Task: estimate the r2SCAN meta-GGA result for Pd₄AuIn(100) [C2/m, no. 12] (16.8 Å thin film).
Answer: calculated E_gap 0.00 eV

Q: What does HSE06 hybrid DFT give for NaLiPdO2 [Imm2]?
A: The calculated E_gap is 3.15 eV.

Q: What does HSE06 hybrid DFT give for ScAsS [P2₁/m, no. 11]?
A: The calculated E_gap is 0.00 eV.

Task: estimate the HSE06 hybrid DFT result for Cs₅PaO₆ [C2/m, no. 12].
Answer: calculated E_gap 0.53 eV